Simulation summary

| compound | system | theory | remark | result |
|---|---|---|---|---|
| Sn in place of Ge or Si at the interface of CoSi2(001) on Si0.5Ge0.5(001) | 1.62×10¹⁴ per cm² | HSE06 | the contact is strongly strained; an idealized interface; the same calculation in r2SCAN failed its lab check | segregation energy (from the interior of Si0.5Ge0.5) -0.03 eV; segregation energy (from the interior of CoSi2) -0.87 eV; partition energy (inside CoSi2 less inside Si0.5Ge0.5) 0.83 eV |
| Co substituting for W at the WSi2(110)/Si(001) interface | 1.12×10¹⁴/cm² | r2SCAN | another sort of site lies lower; an idealized interface; this method failed its lab check | segregation energy (from the interior of WSi2) -1.41 eV; shift of the electron barrier (doped less clean) 0.02 eV |